First-principles data

When IrPtGe (P6̄2m, #189) is calculated with LDA, the near-Fermi-level density of states (DOS, window half-width ≈ 0.2 eV) is 0.817 states/eV per atom.